Computed values

compound, space group, functional, remark, result
Cu2FeTiS4, "P-42m, tetragonal", r2SCAN meta-GGA, -, unit cell volume (Z = 1) 162.7 Å³
Nb5Si3, I4/mcm, DFT-LDA, -, unit cell volume 497.6 Å³; number of formula units Z 4
BeSe2, Pnnm, GGA-PBEsol, -, unit cell volume 103.5 Å³; number of atoms in the cell 6
In2PAs, R3m, PBE+D3(BJ), -, "unit cell volume (hexagonal axes, 12 atoms) 322.8 Å³; volume per atom 26.90 Å³"
Fe4CoMn3, "P4/mmm, tetragonal", HSE06 hybrid DFT, doubtful, unit cell volume 111.4 Å³; number of atoms in the cell 8; volume per atom 13.92 Å³
AsOFCl2, "P21/c, monoclinic", rev-vdW-DF2, -, unit cell volume 455.1 Å³; number of formula units Z 4
La6Pd3PtGe4, C2, r2SCAN meta-GGA, -, unit cell volume 713.8 Å³; number of atoms in the cell 28; volume per atom 25.49 Å³
Nb5Rh6Ga, "Immm, orthorhombic", r2SCAN meta-GGA, -, unit cell volume (24 atoms) 368.6 Å³; volume per atom 15.36 Å³
Al2S2Te, "I41md, tetragonal", r²SCAN+D4, -, unit cell volume (20 atoms) 504.9 Å³; volume per atom 25.24 Å³
BaMgPd2Zn, "I-4m2, tetragonal", r²SCAN+SOC, -, unit cell volume 220.0 Å³; number of formula units Z 2
SrGe5Te6, "C2/m, monoclinic", PET-OMat-S (machine-learned potential), -, unit cell volume 711.6 Å³; number of formula units Z 2
YSc5AlN7, "R3m, rhombohedral", GGA-PBEsol, -, "unit cell volume (hexagonal axes, 42 atoms) 470.9 Å³"